Computed values

| Crystal | Symmetry | Functional | Result |
|---|---|---|---|
| TaNbPt intermetallic | Fmmm | PBEsol | volume of the unit cell (24 atoms) 415.8 Å³ |
| zircosulfate (Zr(SO4)2·4H2O) | - | r²SCAN+rVV10 | cell volume (Z = 8) 1632 Å³; volume per atom 8.870 Å³ |
| BiO4P | Cmcm | OFR2 | unit cell volume 318.7 Å³; number of formula units Z 4 |
| Al2PAs | P-4m2 | PBE | unit cell volume 88.64 Å³; number of atoms in the cell 4; volume per atom 22.16 Å³ |
| Rb2Ra2O3 (rubidium radium oxide) | C2/m | r²SCAN+rVV10 | unit cell volume 369.5 Å³; number of atoms in the cell 14 |
| FMg6NSi2 | Fm-3m | r²SCAN | cell volume 619.3 Å³; number of atoms in the cell 40 |
| Sc2Ni2Si (scandium nickel silicide) | Immm | LDA | volume of the conventional unit cell (10 atoms) 145.4 Å³ |
| Sc2Ag2AlGa intermetallic | Amm2 | r²SCAN+rVV10 | unit cell volume 220.2 Å³; number of formula units Z 2 |
| PbTiO4 | P21/c | r²SCAN | unit cell volume (Z = 2) 145.0 Å³; volume per atom 12.08 Å³ |
| InGa2As3 (indium gallium arsenide) | Cmc21 | r²SCAN | volume of the unit cell (Z = 4) 589.2 Å³ |
| BiCu2VO6 (bismuth copper vanadium oxide) | P-1 | r²SCAN+U | cell volume V 767.4 Å³; number of atoms in the cell 60 |
| NaDyO2 (sodium dysprosium oxide) | I41/amd | r²SCAN | unit-cell volume (Z = 4) 215.8 Å³ |